First-principles data

When TlBaScBr$_6$ [P-1] is calculated with r2SCAN+rVV10, the volumetric mass density is 4.98 g/cc, the formation energy with respect to competing phases is -6 meV per atom and the crystal binding energy relative to isolated atoms is 3.91 eV/atom. We ran DFT (r2SCAN) on KLiBe$_2$H$_6$ [I4/mmm] and found that its volumetric mass density is 1.05 g/cc and its crystal binding energy relative to isolated atoms is 2.66 eV/atom.